Simulation summary

| compound | space group | functional | result |
|---|---|---|---|
| Sr3AsP2 | P-62m, hexagonal | r2SCAN+SOC | valence-band spin splitting 0.00 meV; spin splitting of the conduction band 0.00 meV |
| SrMg3(CO3)4 | R32 | r2SCAN+SOC | valence-band spin splitting 0.00 meV; spin splitting of the conduction band 0.00 meV |
| monoclinic thallium(I) perrhenate | - | r2SCAN+SOC | valence-band spin splitting 0.00 meV; α (VB spin splitting) 0.00 eV Å; spin splitting of the conduction band 0.00 meV; k-linear conduction-band spin-splitting coefficient 0.00 eV Å |
| Rb3AuH4 | Pmmn | r2SCAN+SOC | valence-band spin splitting 0.00 meV; α (VB spin splitting) 0.00 eV Å; spin splitting of the conduction band 0.00 meV; k-linear conduction-band spin-splitting coefficient 0.00 eV Å |
| K2H2Se | C2/c, monoclinic | r2SCAN+SOC | valence-band spin splitting 0.00 meV; α (VB spin splitting) 0.00 eV Å; spin splitting of the conduction band 0.00 meV; k-linear conduction-band spin-splitting coefficient 0.00 eV Å |
| ZnLuKS3 | Cmcm, orthorhombic | r2SCAN+SOC | valence-band spin splitting 0.00 meV; α (VB spin splitting) 0.00 eV Å; spin splitting of the conduction band 0.00 meV; k-linear conduction-band spin-splitting coefficient 0.00 eV Å |
| Ge4Te3S | P2/c, monoclinic | r2SCAN+SOC | valence-band spin splitting 0.00 meV; α (VB spin splitting) 0.00 eV Å; spin splitting of the conduction band 0.00 meV; k-linear conduction-band spin-splitting coefficient 0.00 eV Å |
| TlBrF | Pm | r2SCAN+SOC | valence-band spin splitting 0.00 meV; α (VB spin splitting) 0.10 eV Å; spin splitting of the conduction band 9 meV; k-linear conduction-band spin-splitting coefficient 0.22 eV Å |
| BaP2 | Pc, monoclinic | r2SCAN+SOC | valence-band spin splitting 0.00 meV; spin splitting of the conduction band 0.00 meV |
| Ca3C3Cl2 | Cmcm, orthorhombic | r2SCAN+SOC | valence-band spin splitting 0.00 meV; α (VB spin splitting) 0.00 eV Å; spin splitting of the conduction band 0.00 meV; k-linear conduction-band spin-splitting coefficient 0.00 eV Å |
| Bi2Au2NaRb3 | Pm, monoclinic | r2SCAN+SOC | valence-band spin splitting 140 meV; α (VB spin splitting) 0.80 eV Å; spin splitting of the conduction band 70 meV; k-linear conduction-band spin-splitting coefficient 1.2 eV Å |
| C12H13NOS | P2_1, monoclinic | r2SCAN+SOC | valence-band spin splitting 9 meV; spin splitting of the conduction band 0.00 meV |